Compound; Space group; Theory; Result
zirconium monophosphide (ZrP); Fm-3m, #225; LAK; "conventional cell volume 151.6 Å³; number of atoms in the cell 8; volume per atom 18.96 Å³"
LiCd5O3F5; R3m, #160; vdW-DF2; volume of the unit cell (hexagonal axes, 42 atoms) 687.5 Å³
sodium hydroxide (NaOH); Pbcm, #57; r2SCAN+D3; cell volume V (12 atoms) 110.5 Å³
Ru2O5; C2/c, #15; PBE0; "unit cell volume 295.1 Å³; number of atoms in the cell 28"
ordered CsLaS0.5Se1.5; P3m1, #156; SevenNet-l3i5 (machine-learned potential); cell volume (8 atoms) 287.7 Å³
Nb2CSb MAX phase; P6_3/mmc, #194; hybrid DFT (HSE06); "volume of the unit cell (Z = 2) 125.3 Å³; volume per atom 15.66 Å³"
LaAl3Te6; P4/ncc; r2SCAN+rVV10; "cell volume V (Z = 4) 1330 Å³; volume per atom 33.24 Å³"
AgCl4; C2/m, #12; rev-vdW-DF2; volume of the conventional unit cell (Z = 4) 552.1 Å³
PdS; P42/mmc; SCAN; "unit cell volume 74.47 Å³; number of atoms in the cell 4"
L12 Pt3Sn; Pm-3m, #221; PET-MAD-S 1.6 (machine-learned potential); "conventional cell volume 64.87 Å³; number of formula units Z 1; volume per atom 16.22 Å³"
Rb2AgBr7; I4/mmm, #139; DFT (PBEsol); unit cell volume (Z = 2) 682.4 Å³
Na4Li2MnCl8; I4/mmm, #139; DFT (PBE); "unit-cell volume 678.1 Å³; number of atoms in the cell 30"